DFT results

formula & space group & functional & remark & result \\
\hline
LaIr6Si4 & P-6m2 & r²SCAN & - & volume of the unit cell 165.0 Å³; number of formula units Z 1 \\
LuHgSn & P-62m & r²SCAN & - & volume of the unit cell (9 atoms) 221.3 Å³ \\
AgC2N3 & #63 & rev-vdW-DF2 & - & volume of the unit cell (24 atoms) 338.4 Å³ \\
In5GaP5As & P3m1 & vdW-DF2 & - & volume of the unit cell 337.1 Å³; number of formula units Z 1 \\
Ag7Ni & #225 & r²SCAN & - & volume of the unit cell 524.8 Å³; number of formula units Z 4 \\
AuLiSr2O4 & #123 & SevenNet-l3i5 (machine-learned potential) & - & volume of the unit cell 115.7 Å³; number of atoms in the cell 8 \\
VYSi & #129 & r²SCAN & - & volume of the unit cell 114.1 Å³; number of formula units Z 2 \\
ZrAl2SrO6 & #123 & AM05 & - & volume of the unit cell (10 atoms) 100.6 Å³ \\
chalcopyrite AlCuS2 & - & PET-OMAD-S+D3(BJ) (machine-learned potential) & - & volume of the unit cell 280.6 Å³; number of atoms in the cell 16 \\
PdHfLi & #107 & r²SCAN & - & volume of the unit cell 319.7 Å³; number of atoms in the cell 18 \\
YCaBaPO6 & #216 & PBE & - & volume of the unit cell 502.5 Å³; number of formula units Z 4; volume per atom 12.56 Å³ \\
CuLiS & #216 & r2SCAN+rVV10 & - & volume of the unit cell 167.2 Å³; number of formula units Z 4 \\
C4Cl4S3 & #2 & PET-MAD-S 1.6+D3(BJ) (machine-learned potential) & - & volume of the unit cell (22 atoms) 461.9 Å³ \\
beta-Si3N4 & #176 & PET-OMat-S (machine-learned potential) & - & volume of the unit cell 148.6 Å³; number of atoms in the cell 14 \\
FeCl2 & #136 & PBE & not the ground state & volume of the unit cell 126.6 Å³; number of atoms in the cell 6 \\
AmAsS & #129 & r²SCAN & - & volume of the unit cell (6 atoms) 129.2 Å³ \\